C13H14BrNO [P-1]
functional: r2SCAN+rVV10
H–N nearest-neighbor distance: 1.02 Å
C–H nearest-neighbor distance: 1.08 Å
C–O nearest-neighbor distance: 1.26 Å
C–N nearest-neighbor distance: 1.33 Å
shortest C–C bond length: 1.39 Å
C–Br nearest-neighbor distance: 1.91 Å

La8Ru3Ir2 [C2/m]
functional: DFT (r2SCAN)
La–Ru nearest-neighbor distance: 2.73 Å
La–Ir nearest-neighbor distance: 2.85 Å

Ca4C3S [P1, triclinic]
functional: DFT (r2SCAN)
shortest C–C bond length: 1.33 Å
Ca–C nearest-neighbor distance: 2.47 Å
Ca–S nearest-neighbor distance: 2.74 Å

Zn7Al [P-6m2, hexagonal]
functional: DFT (r2SCAN)
shortest Zn–Zn bond length: 2.61 Å
Zn–Al nearest-neighbor distance: 2.62 Å

NiCuZn2 [Cmmm, orthorhombic]
functional: DFT (r2SCAN)
Cu–Zn nearest-neighbor distance: 2.52 Å
Ni–Zn nearest-neighbor distance: 2.52 Å

Tl2AgYCl6 [P21/c, monoclinic]
functional: r2SCAN+rVV10
Y–Cl nearest-neighbor distance: 2.63 Å
Ag–Cl nearest-neighbor distance: 2.71 Å
Tl–Cl nearest-neighbor distance: 3.17 Å

CaNiRuO6 [C2, monoclinic]
functional: r2SCAN+U
Ni–O nearest-neighbor distance: 1.85 Å
Ru–O nearest-neighbor distance: 1.88 Å
Ca–O nearest-neighbor distance: 2.33 Å

CaTi2O4-type MgAl2O4
functional: DFT (r2SCAN)
Al–O nearest-neighbor distance: 1.84 Å
Mg–O nearest-neighbor distance: 2.02 Å

Y3Mg3IrCuAl [P-6, hexagonal]
functional: DFT (r2SCAN)
Mg–Cu nearest-neighbor distance: 2.69 Å
Y–Ir nearest-neighbor distance: 2.87 Å
Mg–Al nearest-neighbor distance: 2.96 Å

Zr10GeSb6 [P-31m]
functional: DFT (r2SCAN)
Zr–Ge nearest-neighbor distance: 2.69 Å
shortest Zr–Zr bond length: 2.92 Å
Zr–Sb nearest-neighbor distance: 2.94 Å

Cs3PaNp2Se6 [C2/m, monoclinic]
functional: r2SCAN+rVV10
Pa–Se nearest-neighbor distance: 2.91 Å
Np–Se nearest-neighbor distance: 2.96 Å
Cs–Se nearest-neighbor distance: 3.56 Å

ScZrRuZn [F-43m, cubic]
functional: DFT (r2SCAN)
Sc–Ru nearest-neighbor distance: 2.84 Å
Sc–Zn nearest-neighbor distance: 2.84 Å
Zr–Ru nearest-neighbor distance: 2.84 Å

RhCuSn4 [I41/amd]
functional: DFT (r2SCAN)
Cu–Sn nearest-neighbor distance: 2.75 Å
Rh–Sn nearest-neighbor distance: 2.76 Å

ordered SrSe0.75S0.25 [P4/mmm, tetragonal]
functional: r2SCAN+rVV10
Sr–S nearest-neighbor distance: 3.03 Å
Sr–Se nearest-neighbor distance: 3.07 Å

CuAu5Bi4 [I4, tetragonal]
functional: DFT (r2SCAN)
Cu–Au nearest-neighbor distance: 2.65 Å
Au–Bi nearest-neighbor distance: 2.93 Å

Fe2NiGaN [P4/mmm, tetragonal]
functional: DFT (r2SCAN)
Ni–N nearest-neighbor distance: 1.88 Å
Fe–N nearest-neighbor distance: 1.90 Å
Fe–Ga nearest-neighbor distance: 2.67 Å